DFT results

PdGeSeS2 in C2/m, H interstitial (H_i) / r2SCAN+rVV10 with HSE06 band edges (remark: further charges may be stable) / transition level (+1/-1) above E_v 1.69 eV / transition level (+1/-1) below E_c 0.36 eV
Al2Ge2O7 in C2/c, interstitial Ge / HSE06 hybrid DFT (remark: further charges may be stable) / transition level (+4/+2) above E_v 1.49 eV / transition level (+4/+2) below E_c 4.13 eV / transition level (+2/0) above E_v 3.66 eV / transition level (+2/0) below E_c 1.96 eV
Bi4Ti3O12 in Pc, Bi on Ti's site, site 2a at 0.83 0.25 0.49 / DD-RSH-CAM / transition level (+1/-1) above E_v 2.10 eV / transition level (+1/-1) below E_c 2.30 eV
α-Al2O3 in R-3c, Cl on O's site next to a vacancy of O / HSE06 hybrid DFT (remark: the host may rearrange around Cl_O–v_O(-1)) / acceptor level (0/-1) above E_v 7.07 eV / acceptor level (0/-1) below E_c 1.04 eV
arsenopyrite-type rhodium diphosphide in P2_1/c, Se atom occupying a P lattice site (Se_P), at (0.34, 0.62, 0.13) on a 4e lattice site / HSE06 hybrid DFT (remark: further charges may be stable) / donor level (+1/0) above E_v 0.78 eV / donor level (+1/0) below E_c 0.04 eV
Mg4P6N12S in I-43m, N on S's site / HSE06 hybrid DFT / acceptor level (0/-1) above E_v 1.82 eV / acceptor level (0/-1) below E_c 4.53 eV
X1-lutetium monosilicate, Zr atom occupying a Lu lattice site (Zr_Lu), at (0.36, 0.14, 0.01) on a 4e lattice site / r2SCAN with HSE06 band edges / donor level (+1/0) above E_v 5.08 eV / donor level (+1/0) below E_c 1.27 eV / acceptor level (0/-1) above E_v 6.32 eV / acceptor level (0/-1) below E_c 0.03 eV
SnB2O3F2 in P31m, Be atom occupying a B lattice site (Be_B) / HSE06 hybrid DFT (remark: further charges may be stable) / acceptor level (0/-1) above E_v 0.66 eV / acceptor level (0/-1) below E_c 5.14 eV
ZnAlAsSe in R3m, Si on Al's site / DD-RSH-CAM (remark: further charges may be stable) / donor level (+1/0) above E_v 2.67 eV / donor level (+1/0) below E_c 0.16 eV / acceptor level (0/-1) above E_v 2.72 eV / acceptor level (0/-1) below E_c 0.11 eV
Sr3P14 in P2_1/c, Se atom occupying a P lattice site (Se_P), at (0.43, 0.55, 0.82) on a 4e lattice site / HSE06 hybrid DFT / donor level (+1/0) above E_v 1.69 eV / donor level (+1/0) below E_c 0.85 eV / acceptor level (0/-1) above E_v 1.79 eV / acceptor level (0/-1) below E_c 0.75 eV
La2Ag2O2TeSe in P4mm, O vacancy / DD-RSH-CAM (remark: further charges may be stable) / double donor level (+2/+1) above E_v 0.94 eV / double donor level (+2/+1) below E_c 1.42 eV / donor level (+1/0) above E_v 1.89 eV / donor level (+1/0) below E_c 0.48 eV
RhSbSe in P2_13, Rh-site vacancy (V_Rh) / r2SCAN with HSE06 band edges / acceptor level (0/-1) above E_v 0.59 eV / acceptor level (0/-1) below E_c 0.60 eV / double acceptor level (-1/-2) above E_v 0.92 eV / double acceptor level (-1/-2) below E_c 0.27 eV / triple acceptor level (-2/-3) above E_v 0.96 eV / triple acceptor level (-2/-3) below E_c 0.23 eV
BaMgO2 in Cmcm, Mg self-interstitial (Mg_i) / r2SCAN with HSE06 band edges (remark: further charges may be stable) / double donor level (+2/+1) above E_v 4.31 eV / double donor level (+2/+1) below E_c 0.38 eV / donor level (+1/0) above E_v 4.61 eV
Y(SeO3)F in P2_1/m, H interstitial (H_i) / r2SCAN with HSE06 band edges / donor level (+1/0) above E_v 2.71 eV / donor level (+1/0) below E_c 2.78 eV / acceptor level (0/-1) above E_v 3.13 eV / acceptor level (0/-1) below E_c 2.37 eV
brannerite-type MgV2O6 in C2/m, Dy on Mg's site / HSE06 hybrid DFT (remark: 4f levels left out) / donor level (+1/0) above E_v 2.97 eV / donor level (+1/0) below E_c 1.19 eV
LiBaAs in P-6m2, Li-site vacancy (V_Li) / HSE06 hybrid DFT / transition level (+3/-1) above E_v 0.13 eV / transition level (+3/-1) below E_c 1.10 eV
ThNBr (thorium nitride bromide) in P4/nmm, N self-interstitial (N_i) / r2SCAN+rVV10 with HSE06 band edges (remark: further charges may be stable) / transition level (+3/+1) above E_v 1.16 eV / transition level (+3/+1) below E_c 2.47 eV
HfZrO4 (hafnium zirconate) in Pc, Al–Mg complex (Al_Zr–Mg_Hf), alloy with ordered site occupancy / PBE0 (remark: the host may rearrange around Al_Zr–Mg_Hf(0); the host may rearrange around Al_Zr–Mg_Hf(-1); Al_Zr–Mg_Hf can rearrange into a lower defect) / acceptor level (0/-1) above E_v 1.82 eV
NbOF3 (niobium oxide trifluoride) in Cmcm, H interstitial (H_i) / r2SCAN+rVV10 with HSE06 band edges / donor level (+1/0) above E_v 4.03 eV / donor level (+1/0) below E_c 0.01 eV
MgZn2(AsO4)2 in P2_1/c, As-site vacancy (V_As) / DD-RSH-CAM (remark: further charges may be stable) / transition level (+1/-1) above E_v 4.15 eV / transition level (+1/-1) below E_c 3.25 eV / double acceptor level (-1/-2) above E_v 4.51 eV / double acceptor level (-1/-2) below E_c 2.89 eV
BaGeSi3O9 in P-6c2, La atom occupying a Ba lattice site (La_Ba) / HSE06 hybrid DFT / transition level (+1/-1) above E_v 4.90 eV / transition level (+1/-1) below E_c 1.10 eV
La2Ti2SiO9 in C2/m, Ti-site vacancy (V_Ti), Wyckoff site 4g, x = 0, y = 0.24, z = 0 / HSE06 hybrid DFT / donor level (+1/0) above E_v 1.44 eV / donor level (+1/0) below E_c 2.81 eV / acceptor level (0/-1) above E_v 1.53 eV / acceptor level (0/-1) below E_c 2.72 eV
CuAlTe2 in I-42d, interstitial Cu / HSE06 hybrid DFT / donor level (+1/0) above E_v 1.47 eV / donor level (+1/0) below E_c 0.79 eV / acceptor level (0/-1) above E_v 1.53 eV / acceptor level (0/-1) below E_c 0.73 eV
InS in R3m, In vacancy, site 3a at 0 0 0 / HSE06 hybrid DFT (remark: further charges may be stable) / transition level (+1/-1) above E_v 0.15 eV / transition level (+1/-1) below E_c 1.50 eV
Ga27As26N in P1, H interstitial (H_i) / DD-RSH-CAM / donor level (+1/0) above E_v 1.05 eV / donor level (+1/0) below E_c 0.13 eV
Mg2CdTe3 in Cc, H interstitial (H_i) / HSE06 hybrid DFT / transition level (+1/-1) above E_v 1.36 eV / transition level (+1/-1) below E_c 1.35 eV
trigonal Mg2In2Se5 in P-3m1, praseodymium dopant on an indium site / r2SCAN+rVV10 with HSE06 band edges (remark: 4f levels left out) / donor level (+1/0) above E_v 0.09 eV / donor level (+1/0) below E_c 1.36 eV
Mg2ZnSe2S in Cmc2_1, Ni atom occupying a Mg lattice site (Ni_Mg) / HSE06 hybrid DFT / donor level (+1/0) above E_v 0.01 eV / donor level (+1/0) below E_c 3.52 eV / acceptor level (0/-1) above E_v 2.51 eV / acceptor level (0/-1) below E_c 1.02 eV
TlVO(SO4)2 in P2_12_12_1, O-site vacancy (v_O), Wyckoff position 4a (0.05, 0.59, 0.36) / HSE06 hybrid DFT (remark: further charges may be stable) / double donor level (+2/+1) above E_v 1.49 eV / double donor level (+2/+1) below E_c 1.23 eV
wurtzite GaN in P63mc, Ge on Ga's site next to Mn on Ga's site / r2SCAN meta-GGA / double donor level (+2/+1) above E_v 0.38 eV / donor level (+1/0) above E_v 1.01 eV
Cu2CdSnSe2S2 in C2, F atom occupying a S lattice site (F_S) / DD-RSH-CAM / transition level (+1/-1) above E_v 1.06 eV / transition level (+1/-1) below E_c 0.14 eV
AsS (arsenic(II) sulfide) in Pbcn, N atom occupying a S lattice site (N_S), 8d site (0.11, 0.39, 0.54) / r2SCAN+rVV10 with HSE06 band edges / acceptor level (0/-1) above E_v 0.06 eV / acceptor level (0/-1) below E_c 1.15 eV